DFT results

| crystal | space group | case | functional | result | expt. |
|---|---|---|---|---|---|
| Co4 Na1 O8 | I4/m | - | DFT (r2SCAN) | ρ 5.17 g/cm^3; signed distance to the hull of all other phases (positive above) -24 meV atom⁻¹; cohesive energy (E_coh) 4.61 eV atom⁻¹; DOS at E_F 0.20 per eV per atom | - |
| FeSnF4 | I4 | - | r2SCAN+U | ρ 3.33 g/cm^3 | - |
| Cd1 Se2 Zn1 | P-4m2 | - | DFT (PBEsol) | ρ 5.535 g/cm^3; mean nearest-neighbor separation 2.500 angstrom; average distance between Zn and its 4 nearest neighbours 2.460 angstrom; average distance between Cd and its 4 nearest neighbours 2.622 angstrom | - |
| Nowotny–Juza lithium zinc phosphide | - | - | DFT (r2SCAN) | ρ 3.69 g/cm^3; signed distance to the hull of all other phases (positive above) -132 meV atom⁻¹ | - |
| Cr1 Hf1 O6 Ta1 | P312 | - | DFT (PBE) | ρ 8.13 g/cm^3; cohesive energy (E_coh) 6.93 eV atom⁻¹ | - |
| Fe2 Mg1 P2 | I4/mmm | - | DFT (r2SCAN) | ρ 5.12 g/cm^3; cohesive energy (E_coh) 4.01 eV atom⁻¹; DOS at E_F 0.416 per eV per atom | - |
| Ga1 Mn7 | Im-3m | - | DFT (r2SCAN) | ρ 6.38 g/cm^3; cohesive energy (E_coh) 3.24 eV atom⁻¹; DOS at E_F 0.55 per eV per atom | - |
| Cl4 Cu1 Fe1 | P-42c | - | r2SCAN+U+rVV10 | ρ 3.08 g/cm^3; signed distance to the hull of all other phases (positive above) 72 meV atom⁻¹ | - |
| barium zinc fluoride | I4/mcm | - | DFT (PBE) | ρ 4.49 g/cm^3; signed distance to the hull of all other phases (positive above) 59 meV atom⁻¹; cohesive energy (E_coh) 4.31 eV atom⁻¹ | - |
| Co5 Li3 O8 | R-3m | - | r2SCAN+U | ρ 5.38 g/cm^3; signed distance to the hull of all other phases (positive above) 35 meV atom⁻¹ | - |
| Ge1 Rh1 Zn1 | Pnma | - | DFT (r2SCAN) | ρ 9.03 g/cm^3; cohesive energy (E_coh) 3.99 eV atom⁻¹; DOS at E_F 0.206 per eV per atom | - |
| Hf1 Mn1 Sb2 | P-3m1 | - | r2SCAN+rVV10 | ρ 8.60 g/cm^3; signed distance to the hull of all other phases (positive above) -3 meV atom⁻¹; cohesive energy (E_coh) 4.38 eV atom⁻¹; DOS at E_F 0.38 per eV per atom | - |
| Pr2SiO5 | P21/c | - | DFT (r2SCAN) | ρ 5.71 g/cm^3; signed distance to the hull of all other phases (positive above) -61 meV atom⁻¹ | - |
| Rh2 Sc1 Sn2 | P-3m1 | - | DFT (r2SCAN) | ρ 8.46 g/cm^3; cohesive energy (E_coh) 5.04 eV atom⁻¹; DOS at E_F 0.30 per eV per atom | - |
| Li2CN2 | I4/mmm | - | DFT (r2SCAN) | ρ 1.54 g/cm^3; signed distance to the hull of all other phases (positive above) -366 meV atom⁻¹; cohesive energy (E_coh) 4.83 eV atom⁻¹ | density = 1.51 g/cm³ (tetragonal) |
| Mn4 Si1 Te2 | I4/mmm | - | r2SCAN+rVV10 | ρ 5.18 g/cm^3; signed distance to the hull of all other phases (positive above) 113 meV atom⁻¹; cohesive energy (E_coh) 3.75 eV atom⁻¹ | - |
| delta-zinc(II) chloride | - | - | r2SCAN+rVV10 | ρ 3.12 g/cm^3; signed distance to the hull of all other phases (positive above) -735 meV atom⁻¹; cohesive energy (E_coh) 2.86 eV atom⁻¹ | density = 2.98 g/cm³ (δ, calculated from lattice parameters); ZnCl2 (phase not stated): cohesive energy = 789.14 kJ/mol (standard enthalpy of atomisation at 298 K) |
| BaAg2GeSe4 | I222 | - | r2SCAN+rVV10 | ρ 5.84 g/cm^3; signed distance to the hull of all other phases (positive above) -22 meV atom⁻¹; cohesive energy (E_coh) 3.77 eV atom⁻¹ | density = 5.821 g/cm³ (orthorhombic, calculated from X-ray cell) |
| silver hexacyanoiridate(III) | P1 | NSP calculation | DFT (r2SCAN) | ρ 3.34 g/cm^3; cohesive energy (E_coh) 5.29 eV atom⁻¹ | - |
| ScNi2B2C | I4/mmm | - | DFT (r2SCAN) | ρ 5.43 g/cm^3; signed distance to the hull of all other phases (positive above) -13 meV atom⁻¹; cohesive energy (E_coh) 6.09 eV atom⁻¹; DOS at E_F 0.54 per eV per atom | - |
| Na1 O5 V2 | Pmmn | - | DFT (r2SCAN) | ρ 3.50 g/cm^3; cohesive energy (E_coh) 5.64 eV atom⁻¹ | Na1 O5 V2 (α', Pmn21): density = 3.42 g/cm³ (directly measured density) |
| Cl1 O4 Pb1 Re1 | Pmn2_1 | - | r2SCAN+rVV10 | ρ 7.04 g/cm^3; signed distance to the hull of all other phases (positive above) -13 meV atom⁻¹; cohesive energy (E_coh) 5.11 eV atom⁻¹ | - |
| Ni3B2 | Fm-3m | - | DFT (r2SCAN) | ρ 7.79 g/cm^3; signed distance to the hull of all other phases (positive above) 67 meV atom⁻¹; cohesive energy (E_coh) 5.49 eV atom⁻¹; DOS at E_F 0.57 per eV per atom | Ni3B2 (phase not stated): density = 7.5 g/cm³ (pycnometric) |
| Os1 Ta1 | P4/mmm | - | DFT (PBE) | ρ 18.96 g/cm^3; cohesive energy (E_coh) 8.52 eV atom⁻¹; DOS at E_F 0.87 per eV per atom | - |